Simulation summary

alpha-BeH2 in Ibam was studied in SCAN, where its C33 equals 94.7 GPa, its C44 equals 33.6 GPa and its C66 equals 25.2 GPa.